Calculated properties

We ran r²SCAN+U on NiO8PbS2 (C2/m) and found that its distance to the next valence band of its spin is 0.05 eV. We ran r²SCAN on Sc5Ir2In4 (Pbam) and found that its electrons per atom (filled shells, In 5p) is 2.5 and its band centre from the Fermi level (filled shells, In 5p) is -2.62 eV. When AuRb2S4Ta (Fddd) is calculated with HSE06, the computed least direct gap is 2.93 eV, the computed band gap with spin-orbit coupling is 2.70 eV and the computed least direct gap with spin-orbit coupling is 2.88 eV. We ran r²SCAN+rVV10 on Br4Cs2I2Zr (I4/mmm) and found that its quadrupole coupling size (Zr) is 15.9 MHz, its highest NQR line (Zr) is 4.76 MHz, its field gradient Vzz (I) is 20.0 ×10²¹ V/m², its field gradient's asymmetry (I) is 0.00, its quadrupole coupling size (I) is 333 MHz and its highest NQR line (I) is 99.9 MHz. When Br (Cmce) is calculated with rev-vdW-DF2 (remark: doubtful), the electron effective mass is 2.07 m_e. When the MgSiN2 (010) (Pna21)/CaMoO4 (001) (I41/a) heterointerface is calculated with r²SCAN+rVV10 with HSE06 band edges, the valence offset (film less substrate) is 1.26 eV and the conduction offset (film less substrate) is 2.03 eV. We ran r²SCAN+U on the (010) surface of CuV(PO4)2 (P21/m) and found that its surface ionization energy is 7.65 eV. We ran r²SCAN+U on Ag3CrF6 (R-3c) and found that its Curie temperature is 1.1 K, its mean field temperature is 1.4 K, its Curie Weiss temperature is 1.4 K, its magnon bandwidth is 0.42 meV, its spin wave stiffness is 1.3 meV Å² and its exchange stiffness is 0.01 pJ/m. When K2ThF6 (P-62m) (at 300 K) is calculated with r²SCAN, the median free path (heat carriers) is 7.6 nm, the median speed (heat carriers) is 2.4 km/s and the median lifetime (heat carriers) is 3.2 ps. We ran r²SCAN+rVV10 on As2BaHf (R-3m) and found that its states at Fermi level with spin-orbit coupling is 0.13 per eV per atom. When B4Ir5Sc2 (Fmmm) is calculated with r²SCAN, the interband ε2 (3 eV) is 15 and the interband ε2 (5 eV) is 9.6. We ran rVV10 on BaCuIr (C2/m) (remark: doubtful: it includes the strain energy of another functional's geometry) and found that its formation energy is -0.16 eV/atom. When AmLa2O5 (C2/c) is calculated with r²SCAN, the magnetic moment is 0.62 μB/atom. When Mg24Sc5 (I-43m) is calculated with r²SCAN, the states at the Fermi level per eV per atom of its element (Sc 3d) is 1.76. We ran r²SCAN on HfNbRu2 (Pmma) and found that its magnetisation is 0.059 T and its spin polarisation at Fermi level is 46 %. When Fe3Ni12Si (P4/mmm) is calculated with r²SCAN, the formation energy is -0.20 eV/atom.